At the r2SCAN+rVV10 level, tetragonal BiBaS<sub>2</sub>F (P4/nmm, No. 129) shows a field gradient Vzz (Ba) of 3.05 ×10²¹ V/m², a field gradient's asymmetry (Ba) of 0.00, a quadrupole coupling size (Ba) of 17.4 MHz, a highest NQR line (Ba) of 8.71 MHz, a field gradient Vzz (Bi) of -67.7 ×10²¹ V/m² and a field gradient's asymmetry (Bi) of 0.00. According to r²SCAN, hexagonal InNbTaC (P-6m2, No. 187) has a field gradient Vzz (Ta) of 11.1 ×10²¹ V/m², a field gradient's asymmetry (Ta) of 0.00, a quadrupole coupling size (Ta) of 850 MHz, a highest NQR line (Ta) of 182 MHz, a field gradient Vzz (Nb) of 4.06 ×10²¹ V/m² and a field gradient's asymmetry (Nb) of 0.00. According to r2SCAN+rVV10, orthorhombic CuYBaTe<sub>2</sub>S (Cmcm, No. 63) has a field gradient Vzz (Cu) of -0.75 ×10²¹ V/m², a field gradient's asymmetry (Cu) of 0.38, a quadrupole coupling size (Cu) of 3.97 MHz, a highest NQR line (Cu) of 2.03 MHz, a field gradient Vzz (Te) of 11.5 ×10²¹ V/m² and a field gradient's asymmetry (Te) of 0.33. At the r²SCAN level, orthorhombic SnGa<sub>2</sub>Ir<sub>2</sub>RhY<sub>3</sub> (Amm2, No. 38) shows a field gradient Vzz (Rh) of 5.09 ×10²¹ V/m², a field gradient's asymmetry (Rh) of 0.84, a field gradient Vzz (Ga) of 1.82 ×10²¹ V/m², a field gradient's asymmetry (Ga) of 0.39, a quadrupole coupling size (Ga) of 7.53 MHz and a highest NQR line (Ga) of 3.86 MHz. At the r2SCAN+rVV10 level, RbAtCl4 (I4/mcm) shows a field gradient Vzz (Rb) of 1.11 ×10²¹ V/m², a field gradient's asymmetry (Rb) of 0.00, a quadrupole coupling size (Rb) of 3.58 MHz, a highest NQR line (Rb) of 1.79 MHz, a field gradient Vzz (At) of -417 ×10²¹ V/m² and a field gradient's asymmetry (At) of 0.00. According to r²SCAN, rhombohedral GaPt<sub>8</sub>La<sub>3</sub> (R3m, No. 160) has a field gradient Vzz (Ga) of -5.68 ×10²¹ V/m², a field gradient's asymmetry (Ga) of 0.00, a quadrupole coupling size (Ga) of 23.5 MHz and a highest NQR line (Ga) of 11.7 MHz. According to r2SCAN+U, rhombohedral GaCoLa<sub>2</sub>O<sub>6</sub> (R-3, No. 148) has a field gradient Vzz (La) of 6.06 ×10²¹ V/m², a field gradient's asymmetry (La) of 0.04, a quadrupole coupling size (La) of 30.2 MHz, a highest NQR line (La) of 6.47 MHz, a field gradient Vzz (Co) of -0.36 ×10²¹ V/m² and a field gradient's asymmetry (Co) of 0.01. According to r²SCAN, tetragonal Zn<sub>2</sub>Cu<sub>5</sub>Ti (I4/mmm, No. 139) has a field gradient Vzz (Ti) of 0.79 ×10²¹ V/m², a field gradient's asymmetry (Ti) of 0.00, a quadrupole coupling size (Ti) of 4.72 MHz, a highest NQR line (Ti) of 1.01 MHz, a field gradient Vzz (Zn) of -1.62 ×10²¹ V/m² and a field gradient's asymmetry (Zn) of 0.00. According to r²SCAN, PtSnS (P213) has a field gradient Vzz (Sn) of 22.8 ×10²¹ V/m², a field gradient's asymmetry (Sn) of 0.00, a field gradient Vzz (S) of -1.96 ×10²¹ V/m², a field gradient's asymmetry (S) of 0.00, a quadrupole coupling size (S) of 3.29 MHz and a highest NQR line (S) of 1.64 MHz. According to r²SCAN, HfTa2Al2 (P4/mbm) has a field gradient Vzz (Hf) of -0.99 ×10²¹ V/m², a field gradient's asymmetry (Hf) of 0.00, a quadrupole coupling size (Hf) of 80.6 MHz, a highest NQR line (Hf) of 17.3 MHz, a field gradient Vzz (Ta) of -14.9 ×10²¹ V/m² and a field gradient's asymmetry (Ta) of 0.05. According to r2SCAN+U, tetragonal TaPtCuO<sub>6</sub> (P4<sub>2</sub>nm, No. 102) has a field gradient Vzz (Cu) of 12.9 ×10²¹ V/m², a field gradient's asymmetry (Cu) of 0.20, a quadrupole coupling size (Cu) of 68.8 MHz, a highest NQR line (Cu) of 34.6 MHz, a field gradient Vzz (Ta) of 12.7 ×10²¹ V/m² and a field gradient's asymmetry (Ta) of 0.33. According to r2SCAN+U, monoclinic Co<sub>3</sub>O<sub>5</sub>F (P2/m, No. 10) has a field gradient Vzz (F) of -13.9 ×10²¹ V/m² and a field gradient's asymmetry (F) of 0.48. At the r²SCAN level, tetragonal NiCu<sub>2</sub>Si (P4/mmm, No. 123) shows a field gradient Vzz (Cu) of -4.41 ×10²¹ V/m², a field gradient's asymmetry (Cu) of 0.32, a quadrupole coupling size (Cu) of 23.4 MHz, a highest NQR line (Cu) of 11.9 MHz, a field gradient Vzz (Ni) of -5.54 ×10²¹ V/m² and a field gradient's asymmetry (Ni) of 0.00. At the r²SCAN level, Cu2ZnSiS4 (Pc) shows a field gradient Vzz (Zn) of -1.15 ×10²¹ V/m², a field gradient's asymmetry (Zn) of 0.93, a quadrupole coupling size (Zn) of 3.38 MHz, a highest NQR line (Zn) of 0.905 MHz, a field gradient Vzz (Si) of -0.178 ×10²¹ V/m² and a field gradient's asymmetry (Si) of 0.98. At the r²SCAN level, tetragonal Ir<sub>4</sub>MnLa<sub>2</sub>P<sub>3</sub> (P-4m2, No. 115) shows a field gradient Vzz (La) of 2.41 ×10²¹ V/m², a field gradient's asymmetry (La) of 0.79, a quadrupole coupling size (La) of 12.0 MHz, a highest NQR line (La) of 2.40 MHz, a field gradient Vzz (Mn) of 1.52 ×10²¹ V/m² and a field gradient's asymmetry (Mn) of 0.00. According to r2SCAN+U, ZnFeSnO4 (P4122) has a field gradient Vzz (Sn) of 2.81 ×10²¹ V/m² and a field gradient's asymmetry (Sn) of 0.53. At the r²SCAN level, rhombohedral KTl<sub>3</sub>C<sub>4</sub>O<sub>12</sub> (R32, No. 155) shows a field gradient Vzz (K) of -2.34 ×10²¹ V/m², a field gradient's asymmetry (K) of 0.00, a quadrupole coupling size (K) of 3.41 MHz, a highest NQR line (K) of 1.71 MHz, a field gradient Vzz (Tl) of 5.63 ×10²¹ V/m² and a field gradient's asymmetry (Tl) of 0.10. At the r²SCAN level, orthorhombic Re<sub>2</sub>TbSiC (Cmcm, No. 63) shows a field gradient Vzz (C) of -3.73 ×10²¹ V/m² and a field gradient's asymmetry (C) of 0.34. At the r²SCAN level, tetragonal Ca<sub>5</sub>Ge<sub>2</sub>P (I4/mcm, No. 140) shows a field gradient Vzz (Ge) of 12.9 ×10²¹ V/m², a field gradient's asymmetry (Ge) of 0.33, a quadrupole coupling size (Ge) of 61.0 MHz, a highest NQR line (Ge) of 10.1 MHz, a field gradient Vzz (P) of 0.55 ×10²¹ V/m² and a field gradient's asymmetry (P) of 0.00. At the r²SCAN level, L10 PtV shows a field gradient Vzz (V) of 2.24 ×10²¹ V/m², a field gradient's asymmetry (V) of 0.00, a quadrupole coupling size (V) of 2.82 MHz and a highest NQR line (V) of 0.603 MHz. At the r²SCAN level, tetragonal RhFeCoS<sub>4</sub> (P4<sub>1</sub>22, No. 91) shows a field gradient Vzz (Co) of -3.22 ×10²¹ V/m², a field gradient's asymmetry (Co) of 0.93, a quadrupole coupling size (Co) of 32.7 MHz, a highest NQR line (Co) of 6.36 MHz, a field gradient Vzz (Fe) of 2.05 ×10²¹ V/m² and a field gradient's asymmetry (Fe) of 0.48. At the r²SCAN level, tetragonal ordered Pd<sub>3</sub>In<sub>0.5</sub>Ga<sub>0.5</sub> (P4/mmm, No. 123) shows a field gradient Vzz (In) of 0.65 ×10²¹ V/m², a field gradient's asymmetry (In) of 0.00, a quadrupole coupling size (In) of 12.1 MHz, a highest NQR line (In) of 2.02 MHz, a field gradient Vzz (Ga) of -0.32 ×10²¹ V/m² and a field gradient's asymmetry (Ga) of 0.00. According to r²SCAN, FeAgZn2 (R-3m) has a field gradient Vzz (Fe) of 1.39 ×10²¹ V/m², a field gradient's asymmetry (Fe) of 0.00, a field gradient Vzz (Ag) of 5.09 ×10²¹ V/m², a field gradient's asymmetry (Ag) of 0.00, a field gradient Vzz (Zn) of -2.97 ×10²¹ V/m² and a field gradient's asymmetry (Zn) of 0.00. According to r²SCAN, Hf3Ni2Si4 (C2/m) has a field gradient Vzz (Ni) of 2.15 ×10²¹ V/m², a field gradient's asymmetry (Ni) of 0.77, a quadrupole coupling size (Ni) of 8.44 MHz and a highest NQR line (Ni) of 4.62 MHz. At the r2SCAN+rVV10 level, orthorhombic GaScCa<sub>2</sub>Te<sub>5</sub> (Cmc2<sub>1</sub>, No. 36) shows a field gradient Vzz (Sc) of -0.56 ×10²¹ V/m², a field gradient's asymmetry (Sc) of 0.67, a quadrupole coupling size (Sc) of 2.96 MHz, a highest NQR line (Sc) of 0.603 MHz, a field gradient Vzz (Ga) of -3.91 ×10²¹ V/m² and a field gradient's asymmetry (Ga) of 0.78. According to r²SCAN, orthorhombic NpBiY<sub>2</sub>O<sub>8</sub> (Cmmm, No. 65) has a field gradient Vzz (Y) of -6.05 ×10²¹ V/m², a field gradient's asymmetry (Y) of 0.73, a field gradient Vzz (Bi) of -38.7 ×10²¹ V/m², a field gradient's asymmetry (Bi) of 0.22, a quadrupole coupling size (Bi) of 395 MHz and a highest NQR line (Bi) of 65.6 MHz. According to r²SCAN, monoclinic CrW<sub>2</sub>V<sub>2</sub> (C2/m, No. 12) has a field gradient Vzz (Cr) of 0.42 ×10²¹ V/m², a field gradient's asymmetry (Cr) of 0.07, a quadrupole coupling size (Cr) of 1.52 MHz and a highest NQR line (Cr) of 0.762 MHz. According to r²SCAN, LaHfNi2Si2 (P-3m1) has a field gradient Vzz (La) of -9.03 ×10²¹ V/m², a field gradient's asymmetry (La) of 0.00, a quadrupole coupling size (La) of 45.0 MHz, a highest NQR line (La) of 9.63 MHz, a field gradient Vzz (Hf) of 7.15 ×10²¹ V/m² and a field gradient's asymmetry (Hf) of 0.00. At the r²SCAN level, monoclinic Au<sub>2</sub>Ag<sub>5</sub>Pd (Cm, No. 8) shows a field gradient Vzz (Pd) of 1.04 ×10²¹ V/m², a field gradient's asymmetry (Pd) of 0.92, a quadrupole coupling size (Pd) of 16.6 MHz and a highest NQR line (Pd) of 4.45 MHz. According to r²SCAN, tetragonal BiOTeSe<sub>2</sub> (P4/nmm, No. 129) has a field gradient Vzz (Bi) of -5.06 ×10²¹ V/m², a field gradient's asymmetry (Bi) of 0.00, a quadrupole coupling size (Bi) of 51.6 MHz, a highest NQR line (Bi) of 8.61 MHz, a field gradient Vzz (O) of -1.84 ×10²¹ V/m² and a field gradient's asymmetry (O) of 0.00. At the r²SCAN level, LiTlS2 (Pna21) shows a field gradient Vzz (Li) of 0.009 ×10²¹ V/m², a field gradient's asymmetry (Li) of 0.68, a quadrupole coupling size (Li) of 0.0086 MHz, a highest NQR line (Li) of 0.0046 MHz, a field gradient Vzz (Tl) of 1.49 ×10²¹ V/m² and a field gradient's asymmetry (Tl) of 0.39. According to r2SCAN+rVV10, K2MnGeSe4 (I-42m) has a field gradient Vzz (K) of 2.50 ×10²¹ V/m², a field gradient's asymmetry (K) of 0.37, a quadrupole coupling size (K) of 3.64 MHz, a highest NQR line (K) of 1.86 MHz, a field gradient Vzz (Mn) of -2.91 ×10²¹ V/m² and a field gradient's asymmetry (Mn) of 0.00.